| formula | space group | functional | result | lab value |
|---|---|---|---|---|
| MoS2:Nb ([Nb] = 10^20.67 cm⁻³, growth temperature 1100 °C, anion share 0.9) | - | HSE06 defect energies with mass action | log₁₀(p/cm⁻³) 20.67; supersaturation (μ − μ_sat) -0.0127 eV | - |
| ilmenite-type calcium metaplumbate | - | r²SCAN | ΔEf -1.96 eV atom⁻¹ | - |
| KNa2CuO2 | #58 | r²SCAN | ΔEf -1.23 eV atom⁻¹ | - |
| rock-salt PbSe | Fm-3m | GGA-PBE | bulk modulus B0 47 GPa | bulk modulus = 48.5 GPa |